DFT results

Q: What does r2SCAN give for tetragonal CoPt4Cu (#123)?
A: The field gradient Vzz (Co) is -6.10 ×10²¹ V/m², the field gradient's asymmetry (Co) is 0.00, the quadrupole coupling size (Co) is 62.0 MHz, the highest NQR line (Co) is 13.3 MHz, the field gradient Vzz (Cu) is -1.14 ×10²¹ V/m² and the field gradient's asymmetry (Cu) is 0.00.

Q: What does r²SCAN with spin–orbit coupling give for holes in trigonal BaAl2Ti2O8 (#147)?
A: The Seebeck coefficient at 300 K (doping 1e+18 per cm³) is 783 μV/K, the Seebeck coefficient at 300 K (doping 1e+19 per cm³) is 584 μV/K, the Seebeck coefficient at 300 K (doping 1e+20 per cm³) is 387 μV/K and the Seebeck coefficient at 300 K (doping 1e+21 per cm³) is 196 μV/K.